Formula  Symmetry  Case  Method  Remark  Defect formation energy with EF halfway between the VBM and CBM [eV]
AgCu₂PS₄  Pmn2₁  Cl_S defect, Wyckoff position 4b at (0.22, 0.66, 0.63), most favourable chemical potential limit for the defect  r²SCAN with HSE06 band edges  -  1.26
ScInTe₃  Cmc2₁  Te_In defect, in the growth limit that most favours this defect  r²SCAN+rVV10 with HSE06 band edges  -  1.16
Ag₄CdSi₂S₇  Cc  Sm_Cd defect, in the growth limit that most favours this defect  r²SCAN with HSE06 band edges  -  1.26
yttrium orthovanadate  I4₁/amd  N_O defect, in the growth limit that most favours this defect  r²SCAN with HSE06 band edges  further charges may be stable  2.92